tetragonal BaMgIn2Ga (space group I-4m2) was studied in DFT (r2SCAN), where its volume of the conventional unit cell equals 278.2 Å³, its number of atoms in the cell equals 10 and its volume per atom equals 27.82 Å³.